Computed values

monoclinic Ba2CdB2O6 (20-1) (C2/m) (top layer O, then B, from the bulk band edges) was studied in HSE06, where its surface electron affinity equals 1.3 eV.
Within HSE06, a (010)-oriented surface of monoclinic silver tin phosphide (Ag3SnP7) (P2_1/m) (top layer Ag, then 2 P, from the bulk band edges) is found to have a surface electron affinity of 4.2 eV.
The (0001) surface of MoF3 (R-3c) (ending in half a plane of F over Mo, from the bulk band edges) was studied in HSE06, where its surface electron affinity equals 3.6 eV.
tetragonal DyPS4 (101) (I4_1/acd) (top layer 3 S, then Dy2S2, from the bulk band edges) was studied in HSE06 (remark: 4f levels left out), where its surface electron affinity equals 3.5 eV.
Within LDA, a (100)-oriented slab of Rb2PBr5 (about 12 Å thick, orientation given in the ordered crystal's axes, with iodine in place of the outermost bromine) is found to have an electron affinity of 3.8 eV.
Within r2SCAN, the (102) surface of Cu2InBSe4 (I-4) (ending in half a plane of Se over Cu2InBSe2, from the bulk band edges) is found to have a surface electron affinity of 4.1 eV.
Within MS0, a (100)-oriented surface of orthorhombic indium aluminum arsenide (InAl2As3) (Pmn2_1) (6.2 Å thin film) is found to have a surface electron affinity of 4.7 eV.
Within HSE06, jeremejevite Al6B5O15F3 (0001) (top layer BO3, then 3 Al, from the bulk band edges) is found to have a surface electron affinity of 1.0 eV.